DFT results

Q: What does r2SCAN+rVV10 and r2SCAN give for the barium bismuth aluminum selenide Ba2BiAlSe5 (space group #36)?
A: The Froehlich coupling parameter of the electron polaron is 2.03, the electron-polaron binding energy E_b is 39 meV, the effective mass of the electron polaron is 0.74 mₑ, the dimensionless Fröhlich hole–phonon coupling constant is 2.61, the polaronic binding energy of a hole is 51 meV and the hole polaron effective mass is 1.6 mₑ.

Q: What does DFT (r2SCAN) give for aluminum orthophosphate (space group #4)?
A: The Froehlich coupling parameter of the electron polaron is 2.13, the electron-polaron binding energy E_b is 192 meV, the effective mass of the electron polaron is 0.86 mₑ, the dimensionless Fröhlich hole–phonon coupling constant is 6.17 and the effective LO phonon energy ħω_LO is 88 meV.

Task: estimate the DFT (r2SCAN) result for the scandium titanium oxide Sc4Ti3O12 (space group #1).
Answer: Froehlich coupling parameter of the electron polaron 4.02, electron-polaron binding energy E_b 347 meV and effective LO phonon energy ħω_LO 81 meV

Task: estimate the r2SCAN+rVV10 and r2SCAN result for the barium bismuth indium selenide Ba2BiInSe5 (space group #36).
Answer: Froehlich coupling parameter of the electron polaron 1.23, electron-polaron binding energy E_b 23 meV, effective mass of the electron polaron 0.30 mₑ, dimensionless Fröhlich hole–phonon coupling constant 2.12, polaronic binding energy of a hole 40 meV and hole polaron effective mass 1.1 mₑ

Q: What does r2SCAN+rVV10 and r2SCAN give for Cs2CeCl6 (space group P-3m1)?
A: The Froehlich coupling parameter of the electron polaron is 66.6 and the effective LO phonon energy ħω_LO is 19 meV.

Q: What does DFT (r2SCAN) give for the lithium zinc tin sulfide Li2ZnSnS4 (space group #7)?
A: The Froehlich coupling parameter of the electron polaron is 0.951, the electron-polaron binding energy E_b is 42 meV, the effective mass of the electron polaron is 0.52 mₑ, the dimensionless Fröhlich hole–phonon coupling constant is 1.57, the polaronic binding energy of a hole is 70 meV and the effective LO phonon energy ħω_LO is 44 meV.

Q: What does DFT (r2SCAN) give for Mg2Te3O8 (space group C2/c)?
A: The Froehlich coupling parameter of the electron polaron is 4.59, the electron-polaron binding energy E_b is 287 meV, the effective mass of the electron polaron is 8.2 mₑ, the dimensionless Fröhlich hole–phonon coupling constant is 4.15, the polaronic binding energy of a hole is 254 meV and the effective LO phonon energy ħω_LO is 58 meV.

Q: What does DFT (r2SCAN) give for DyOF (space group R-3m)?
A: The Froehlich coupling parameter of the electron polaron is 4.56, the electron-polaron binding energy E_b is 300 meV, the dimensionless Fröhlich hole–phonon coupling constant is 6.63 and the effective LO phonon energy ħω_LO is 62 meV.

Q: What does DFT (r2SCAN) give for YBiB2O6 (space group #148)?
A: The Froehlich coupling parameter of the electron polaron is 3.68, the electron-polaron binding energy E_b is 215 meV, the effective mass of the electron polaron is 2.5 mₑ, the dimensionless Fröhlich hole–phonon coupling constant is 5.00, the polaronic binding energy of a hole is 298 meV and the hole polaron effective mass is 8.1 mₑ.

Q: What does DFT (r2SCAN) give for strontium oxyorthosilicate (space group #140)?
A: The Froehlich coupling parameter of the electron polaron is 2.80, the electron-polaron binding energy E_b is 144 meV, the effective mass of the electron polaron is 0.74 mₑ and the effective LO phonon energy ħω_LO is 49 meV.